Calculated properties

PET-MAD-S 1.6 (machine-learned potential) gives Tl2InI3 in Cmmm, orthorhombic a unit cell volume (Z = 2) of 459.2 Å³.
r²SCAN gives MgNi15Ge4 in P4/mmm, tetragonal a unit cell volume (Z = 1) of 223.2 Å³ and a volume per atom of 11.16 Å³.
PBE predicts that CuNbO3 in R-3c has a unit cell volume (hexagonal axes) of 338.5 Å³, a number of atoms in the cell of 30 and a volume per atom of 11.28 Å³.
r²SCAN predicts that CsPt2Zn3 in Cmcm has a unit cell volume of 517.4 Å³, a number of formula units Z of 4 and a volume per atom of 21.56 Å³.
LDA predicts that HfRuCoAl in F-43m, cubic has a unit cell volume (Z = 4) of 219.1 Å³.
PET-OMat-S (machine-learned potential) predicts that RbScGeBr5Cl in P1 has a unit cell volume (9 atoms) of 333.2 Å³.
r²SCAN predicts that cubic perovskite KPaO3 has a unit cell volume (Z = 1) of 82.70 Å³.
PET-OMAD-S+D3(BJ) (machine-learned potential) gives W2Mo2TeS3Se4 in Pm, monoclinic a unit cell volume of 220.6 Å³ and a number of formula units Z of 1.
r²SCAN predicts that BaAu2AlGa in Pmm2, orthorhombic has a unit cell volume of 227.1 Å³ and a number of formula units Z of 2.
PBEsol predicts that ScHfTaO6 in P4_2nm, tetragonal has a unit cell volume of 215.9 Å³ and a number of atoms in the cell of 18.
PET-OMat-S (machine-learned potential) predicts that IrRuPt8Ni2Si8 in Pm, monoclinic has a unit cell volume (20 atoms) of 290.1 Å³.
r2SCAN+rVV10 predicts that Rb2KGaBi2 in Ibam, orthorhombic has a unit cell volume (Z = 4) of 975.8 Å³.
r2SCAN+rVV10 predicts that Ba3SiO in Imma, orthorhombic has a unit cell volume (Z = 4) of 606.7 Å³.
r²SCAN predicts that Sr2CaRuS6 in I4/m, tetragonal has a unit cell volume (Z = 2) of 446.7 Å³.
SevenNet-0 (machine-learned potential) gives sodium hexafluoroiridate(IV) in P-31m, trigonal a unit cell volume (9 atoms) of 125.9 Å³ and a volume per atom of 13.98 Å³.
r²SCAN predicts that Y4O5 in Pbca, orthorhombic has a unit cell volume (Z = 8) of 1212 Å³.
r²SCAN gives Cu4In4PTe7 in F-43m, cubic a unit cell volume (64 atoms) of 1857 Å³ and a volume per atom of 29.01 Å³.
r2SCAN+rVV10 predicts that Y2ZnAs2Se in R-3m, rhombohedral has a unit cell volume (hexagonal axes, Z = 6) of 875.9 Å³.
r2SCAN+rVV10 predicts that ScNiF6 in R-3, rhombohedral has a unit cell volume (hexagonal axes, Z = 3) of 295.1 Å³.
r²SCAN predicts that IrNi in Pm-3m, cubic has a unit cell volume of 24.65 Å³ and a number of atoms in the cell of 2.
r2SCAN+rVV10 predicts that NbSn3S2Se6 in P3m1, trigonal has a unit cell volume (12 atoms) of 294.8 Å³.
r2SCAN+rVV10 gives Sr6Mg2Sb2Te5 in R-3m, rhombohedral a unit cell volume (hexagonal axes) of 1568 Å³ and a number of formula units Z of 3.
HSE06 gives Cs2K2HgSb2 in R-3m a unit cell volume (hexagonal axes) of 1075 Å³ and a number of formula units Z of 3.
HSE06 predicts that ZnSb2O6 in P42/mnm has a unit cell volume (Z = 2) of 203.2 Å³.
r²SCAN gives Sr2Cr2OSe2F2 in I4/mmm a unit cell volume of 315.0 Å³, a number of atoms in the cell of 18 and a volume per atom of 17.50 Å³.
r²SCAN predicts that SnSi3O8 in P3_221, trigonal has a unit cell volume of 496.4 Å³, a number of formula units Z of 3 and a volume per atom of 13.79 Å³.
r²SCAN predicts that rubidium lithium sulfate in P2_1/c, monoclinic has a unit cell volume (28 atoms) of 420.3 Å³.
r²SCAN predicts that Cr5Sn in Cmmm has a unit cell volume (Z = 2) of 152.3 Å³ and a volume per atom of 12.69 Å³.
r²SCAN predicts that monoclinic Rb2KScF6 has a unit cell volume of 364.4 Å³, a number of formula units Z of 2 and a volume per atom of 18.22 Å³.
PBEsol predicts that Pb2HfTiO6 in P4mm, tetragonal has a unit cell volume of 132.6 Å³ and a number of formula units Z of 1.
PET-MAD-S 1.6+D3(BJ) (machine-learned potential) gives ordered In0.2Ga0.8Sb in R3m, rhombohedral a unit cell volume (hexagonal axes) of 888.0 Å³ and a number of atoms in the cell of 30.
PET-OMAD-S (machine-learned potential) gives Mg2Hg2SSe3 in P3m1 a unit cell volume of 212.4 Å³ and a number of atoms in the cell of 8.